Task: estimate the r2SCAN meta-GGA result for BaCrF<sub>5</sub> in P2<sub>1</sub>2<sub>1</sub>2<sub>1</sub>.
Answer: largest d<sub>33</sub> over all crystal orientations 1.2 pC/N, e<sub>33</sub>,max 0.08 C/m2, max. clamped-film piezoelectric constant e31,f 0.10 C/m2, d<sub>h</sub> 0.0 pC/N and highest piezoelectric charge constant in shear 3.9 pC/N